First-principles data

r2SCAN predicts that amorphous Ni57Ta43 (remark: a learned potential made the glass) has a density of states at the Fermi level of 0.80 per eV per atom and a bare band specific-heat coefficient γ$_{b}$ of 2.3 ×10⁻⁴ k_B/K per atom.

r2SCAN gives glassy Ni$_{61}$Al$_{25}$Nb$_{9}$Ta$_{5}$ (remark: a learned potential made the glass; some cells are partly ordered) a density of states at the Fermi level of 0.62 per eV per atom and a bare band specific-heat coefficient γ$_{b}$ of 1.8 ×10⁻⁴ k_B/K per atom.

r²SCAN+U predicts that Cu2CoO4 (Fd-3m) has a density of states at the Fermi level of 0.06 per eV per atom, a γ$_{band}$ of 1.05 mJ/(mol K²) and a mass density of 5.91 g/cm3.

r2SCAN predicts that Mn$_{2}$ZnGa (I4/mmm) has a density of states at the Fermi level of 0.46 per eV per atom, a γ$_{band}$ of 4.28 mJ/(mol K²) and a mass density of 7.24 g/cm3.

r²SCAN+U gives Eu$_{2}$Mo$_{2}$O$_{7}$ (R$\bar{3}$m) a density of states at the Fermi level of 0.69 per eV per atom, a γ$_{band}$ of 17.8 mJ/(mol K²) and a mass density of 7.11 g/cm3.

r²SCAN+U predicts that Ce4CmO9 (Imm2) has a density of states at the Fermi level of 0.59 per eV per atom, a γ$_{band}$ of 1.67 ×10⁻⁴ k_B/K per atom, a mass density of 7.63 g/cm3, a M$_{tot}$ of 8 μB per formula unit and a DOS at E$_{F}$ with SOC of 0.63 per eV per atom.

r2SCAN gives amorphous Nb25Ni25Ti25Zr25 (remark: a learned potential made the glass) a density of states at the Fermi level of 1 per eV per atom and a bare band specific-heat coefficient γ$_{b}$ of 2.9 ×10⁻⁴ k_B/K per atom.

r2SCAN predicts that glassy Ti$_{58}$Ca$_{24}$Si$_{12}$W$_{6}$ (remark: a learned potential made the glass; the alloy has partly unmixed) has a density of states at the Fermi level of 1 per eV per atom and a bare band specific-heat coefficient γ$_{b}$ of 2.9 ×10⁻⁴ k_B/K per atom.